{"compound": "PdAuCu2In4Sn8", "space_group": "C2/m, No. 12", "method": "WC", "remark": "doubtful: it includes the strain energy of another functional's geometry", "energy relative to the composition-weighted average of AuCuIn2Sn4 and PdCuIn2Sn4 in their P2/m forms [meV atom⁻¹]": -0.892}